Simulation summary

With r2SCAN+rVV10, we obtain for InAg4Mg3 in R-3m a shear modulus G of 32 GPa and a Young's modulus E of 84 GPa.
With r2SCAN meta-GGA, we obtain for Ca2Ni4Ge3P in P-4m2 a hyperbolic spectral bandwidth Δ(ħω) of 0.00 eV and a ⟨ε_2^inter⟩ (800–2500 nm) of 37.
Calculations on Sn2HgSe3 in I4/mmm with r2SCAN meta-GGA yield an E_form of -0.31 eV per atom.
Calculations on alpha-MoNiO4 (T/K = 300) with r2SCAN+U yield a third-order force as a percentage of the second-order force for classical thermal displacements of 14, a 100 × τ_4ph⁻¹/τ_total⁻¹ for heat-carrying modes of 8 and a percentage of κ_lat carried by phonon coherences of 9.
With r2SCAN meta-GGA, we obtain for PtGe in C2/m a maximum ρλ over the transport axes of 29.3 ×10⁻¹⁶ Ω m².
Calculations on Hf5SSe9 in P3m1 with r2SCAN+D3(BJ) yield a length of lattice vector a of 3.739 Å, a lattice parameter c of 30.88 Å, a density of 7.263 g cm⁻³ and a mean nearest-neighbour (NN) spacing of 2.650 Å.
With r2SCAN+rVV10, we obtain for Sn6P2Se3S in C2/m a stiffness matrix element C46 of -7.8 GPa.
Calculations on BiAs in C2/m with r2SCAN+rVV10 yield a density of 8.25 g cm⁻³, an energy relative to the most stable decomposition products of 55 meV atom⁻¹, an atomization energy per atom of 2.79 eV per atom and a Fermi-level density of states of 0.10 per eV per atom.